Calculated properties

the yttrium ruthenium tin silicide Y2RuSnSi (C2/m) was studied in r2SCAN, where its energy above hull equals 54 meV/atom, its cohesive energy equals 5.36 eV/atom, its states at Fermi level equals 0.51 per eV per atom, its unenhanced Sommerfeld coefficient equals 6.05 mJ/(mol K²), its density equals 6.46 g/cm³ and its formation energy with spin-orbit coupling equals -0.870 eV/atom. Within r2SCAN, Sr2Ni3Al9 (C2/c) is found to have an energy above hull of 76 meV/atom, a cohesive energy of 3.97 eV/atom, a states at Fermi level of 0.20 per eV per atom, an unenhanced Sommerfeld coefficient of 6.6 mJ/(mol K²) and a density of 4.20 g/cm³. the Sc-Mg-Pd compound ScMg5Pd2 (Immm) was studied in r2SCAN, where its energy above hull equals 105 meV/atom, its cohesive energy equals 2.94 eV/atom, its states at Fermi level equals 0.50 per eV per atom, its unenhanced Sommerfeld coefficient equals 9.52 mJ/(mol K²) and its density equals 4.02 g/cm³. the Sr-Ca-Pd-Zn compound SrCaPd2Zn2 (P-3m1) was studied in r2SCAN, where its energy above hull equals 22 meV/atom, its cohesive energy equals 3.09 eV/atom, its states at Fermi level equals 0.37 per eV per atom, its unenhanced Sommerfeld coefficient equals 5.22 mJ/(mol K²) and its density equals 5.83 g/cm³. the lanthanum cobalt silicide LaCoSi3 (I4mm) was studied in r2SCAN, where its energy above hull equals 0.0 meV/atom, its cohesive energy equals 5.15 eV/atom, its states at Fermi level equals 0.37 per eV per atom, its unenhanced Sommerfeld coefficient equals 4.35 mJ/(mol K²) and its density equals 5.60 g/cm³. the barium cobalt platinum nitride Ba2CoPtN (P4/mmm) was studied in r2SCAN, where its energy above hull equals 81 meV/atom, its cohesive energy equals 4.46 eV/atom, its states at Fermi level equals 0.18 per eV per atom, its unenhanced Sommerfeld coefficient equals 2.15 mJ/(mol K²), its density equals 7.84 g/cm³ and its formation energy with spin-orbit coupling equals -0.576 eV/atom. the Y-Ag-Ga compound Y3Ag4Ga2 (C2/m) was studied in r2SCAN, where its energy above hull equals 50 meV/atom, its cohesive energy equals 3.72 eV/atom, its states at Fermi level equals 0.58 per eV per atom, its unenhanced Sommerfeld coefficient equals 12.24 mJ/(mol K²) and its density equals 7.20 g/cm³. the Hf-Ta-Al compound HfTa2Al4 (I4/mmm) was studied in r2SCAN, where its energy above hull equals 44 meV/atom, its cohesive energy equals 5.60 eV/atom, its states at Fermi level equals 0.26 per eV per atom, its unenhanced Sommerfeld coefficient equals 4.27 mJ/(mol K²), its density equals 8.92 g/cm³ and its formation energy with spin-orbit coupling equals -0.368 eV/atom. the Ba-Mg-Pt-Sn compound Ba2MgPt3Sn4 (P-4m2) was studied in r2SCAN, where its energy above hull equals 55 meV/atom, its cohesive energy equals 4.37 eV/atom, its states at Fermi level equals 0.45 per eV per atom, its unenhanced Sommerfeld coefficient equals 10.7 mJ/(mol K²), its density equals 9.02 g/cm³ and its formation energy with spin-orbit coupling equals -0.763 eV/atom. the Ca-Mg-Cu compound Ca3Mg7Cu2 (R-3m) was studied in r2SCAN, where its energy above hull equals 58 meV/atom, its cohesive energy equals 2.24 eV/atom, its states at Fermi level equals 0.58 per eV per atom, its unenhanced Sommerfeld coefficient equals 16.3 mJ/(mol K²) and its density equals 2.34 g/cm³. the Y-Mg-Au-Zn compound Y3Mg3AuZn2 (P-62m) was studied in r2SCAN, where its energy above hull equals 1 meV/atom, its cohesive energy equals 3.11 eV/atom, its states at Fermi level equals 0.81 per eV per atom, its unenhanced Sommerfeld coefficient equals 17.19 mJ/(mol K²), its density equals 5.43 g/cm³ and its formation energy with spin-orbit coupling equals -0.465 eV/atom. Within r2SCAN, the Y-Pd-Cu-Ga compound YPd4Cu2Ga (R-3m) is found to have an energy above hull of 101 meV/atom, a cohesive energy of 4.42 eV/atom, a states at Fermi level of 0.45 per eV per atom, an unenhanced Sommerfeld coefficient of 8.48 mJ/(mol K²) and a density of 9.58 g/cm³. Within r2SCAN+rVV10, the La-Y-Bi compound LaY2Bi3 (P-3m1) is found to have an energy above hull of 6 meV/atom, a cohesive energy of 4.62 eV/atom, a states at Fermi level of 0.11 per eV per atom, an unenhanced Sommerfeld coefficient of 1.56 mJ/(mol K²), a density of 7.95 g/cm³ and a formation energy with spin-orbit coupling of -1.175 eV/atom. the La-Ni-Al compound La8NiAl2 (C2/m) was studied in r2SCAN, where its energy above hull equals 20 meV/atom, its cohesive energy equals 4.16 eV/atom, its states at Fermi level equals 0.96 per eV per atom, its unenhanced Sommerfeld coefficient equals 24.9 mJ/(mol K²) and its density equals 6.16 g/cm³. Within r2SCAN, the titanium niobium germanide Ti3Nb2Ge3 (P63/mcm) is found to have an energy above hull of 47 meV/atom, a cohesive energy of 5.46 eV/atom, a states at Fermi level of 0.65 per eV per atom, an unenhanced Sommerfeld coefficient of 12.32 mJ/(mol K²) and a density of 6.78 g/cm³. the Ag-In compound Ag10In3 (P63/m) was studied in r2SCAN, where its energy above hull equals 0.0 meV/atom, its cohesive energy equals 2.81 eV/atom, its states at Fermi level equals 0.29 per eV per atom, its unenhanced Sommerfeld coefficient equals 9.0 mJ/(mol K²) and its density equals 9.97 g/cm³. Within r2SCAN, the scandium tantalum niobium carbide Sc2TaNbC4 (P2/m) is found to have an energy above hull of 1 meV/atom, a cohesive energy of 7.40 eV/atom, a states at Fermi level of 0.13 per eV per atom, an unenhanced Sommerfeld coefficient of 2.40 mJ/(mol K²), a density of 7.29 g/cm³ and a formation energy with spin-orbit coupling of -0.786 eV/atom. the Ba-Ni-Sn compound Ba2NiSn3 (Fmmm) was studied in r2SCAN, where its energy above hull equals 65 meV/atom, its cohesive energy equals 3.67 eV/atom, its states at Fermi level equals 0.63 per eV per atom, its unenhanced Sommerfeld coefficient equals 8.94 mJ/(mol K²), its density equals 5.88 g/cm³ and its formation energy with spin-orbit coupling equals -0.584 eV/atom. Within r2SCAN, WMo4Al (C2/m) is found to have an energy above hull of 90 meV/atom, a cohesive energy of 5.76 eV/atom, a states at Fermi level of 0.50 per eV per atom, an unenhanced Sommerfeld coefficient of 7.08 mJ/(mol K²), a density of 10.61 g/cm³ and a formation energy with spin-orbit coupling of -0.079 eV/atom. Within r2SCAN, the scandium cobalt telluride Sc7Co2Te2 (Imm2) is found to have an energy above hull of 30 meV/atom, a cohesive energy of 4.42 eV/atom, a states at Fermi level of 0.66 per eV per atom, an unenhanced Sommerfeld coefficient of 17.2 mJ/(mol K²) and a density of 4.87 g/cm³. Within r2SCAN, the Ba-Sr-Zn compound Ba2SrZn6 (P6/mmm) is found to have an energy above hull of 23 meV/atom, a cohesive energy of 1.84 eV/atom, a states at Fermi level of 0.69 per eV per atom, an unenhanced Sommerfeld coefficient of 14.76 mJ/(mol K²) and a density of 5.11 g/cm³. Y20Si12C (P2/m) was studied in r2SCAN, where its energy above hull equals 4 meV/atom, its cohesive energy equals 5.21 eV/atom, its states at Fermi level equals 0.52 per eV per atom, its unenhanced Sommerfeld coefficient equals 40.3 mJ/(mol K²) and its density equals 4.44 g/cm³. the Y-Ag-Al compound Y3AgAl3 (C2/m) was studied in r2SCAN, where its energy above hull equals 20 meV/atom, its cohesive energy equals 4.17 eV/atom, its states at Fermi level equals 0.60 per eV per atom, its unenhanced Sommerfeld coefficient equals 9.80 mJ/(mol K²) and its density equals 4.55 g/cm³. the barium copper gold germanide BaCuAuGe2 (I-4m2) was studied in r2SCAN, where its energy above hull equals 52 meV/atom, its cohesive energy equals 3.85 eV/atom, its states at Fermi level equals 0.35 per eV per atom, its unenhanced Sommerfeld coefficient equals 4.10 mJ/(mol K²), its density equals 8.39 g/cm³ and its formation energy with spin-orbit coupling equals -0.429 eV/atom. Within r2SCAN, the chromium manganese arsenide CrMnAs2 (Pmma) is found to have an energy above hull of 18 meV/atom, a cohesive energy of 3.53 eV/atom, a states at Fermi level of 0.36 per eV per atom, an unenhanced Sommerfeld coefficient of 3.36 mJ/(mol K²) and a density of 6.15 g/cm³. Within r2SCAN, the La-Pt-Ag-Al compound LaPtAgAl5 (Imm2) is found to have an energy above hull of 55 meV/atom, a cohesive energy of 4.42 eV/atom, a states at Fermi level of 0.29 per eV per atom, an unenhanced Sommerfeld coefficient of 5.52 mJ/(mol K²), a density of 6.30 g/cm³ and a formation energy with spin-orbit coupling of -0.617 eV/atom. Within r2SCAN, the Zr-Ta-Pd compound ZrTa2Pd9 (I4/mmm) is found to have an energy above hull of 14 meV/atom, a cohesive energy of 5.46 eV/atom, a states at Fermi level of 0.31 per eV per atom, an unenhanced Sommerfeld coefficient of 8.9 mJ/(mol K²), a density of 12.6 g/cm³ and a formation energy with spin-orbit coupling of -0.589 eV/atom. Y8SiTe3Se3 (R-3m) was studied in r2SCAN+rVV10, where its energy above hull equals 63 meV/atom, its cohesive energy equals 5.25 eV/atom, its states at Fermi level equals 0.46 per eV per atom, its unenhanced Sommerfeld coefficient equals 16.2 mJ/(mol K²), its density equals 5.46 g/cm³ and its formation energy with spin-orbit coupling equals -1.572 eV/atom. the Mn-Pd-Sn compound Mn2Pd9Sn (P4/mmm) was studied in r2SCAN, where its energy above hull equals 10 meV/atom, its cohesive energy equals 4.28 eV/atom, its states at Fermi level equals 0.67 per eV per atom, its unenhanced Sommerfeld coefficient equals 18.8 mJ/(mol K²), its density equals 10.78 g/cm³ and its formation energy with spin-orbit coupling equals -0.396 eV/atom. Within r2SCAN, the barium palladium phosphide BaPd2P2 (P4/mmm) is found to have an energy above hull of 0.0 meV/atom, a cohesive energy of 4.31 eV/atom, a states at Fermi level of 0.20 per eV per atom, an unenhanced Sommerfeld coefficient of 2.35 mJ/(mol K²) and a density of 6.53 g/cm³. Within r2SCAN, the thallium manganese titanium sulfide Tl2Mn2TiS6 (C2/m) is found to have an energy above hull of 35 meV/atom, a cohesive energy of 3.94 eV/atom, a states at Fermi level of 0.44 per eV per atom, an unenhanced Sommerfeld coefficient of 11.4 mJ/(mol K²), a density of 5.14 g/cm³ and a formation energy with spin-orbit coupling of -0.910 eV/atom. Within r2SCAN, RhNb8Si2Sb4 (I-42m) is found to have an energy above hull of 18 meV/atom, a cohesive energy of 5.64 eV/atom, a states at Fermi level of 0.52 per eV per atom, an unenhanced Sommerfeld coefficient of 18.3 mJ/(mol K²), a density of 8.48 g/cm³ and a formation energy with spin-orbit coupling of -0.542 eV/atom.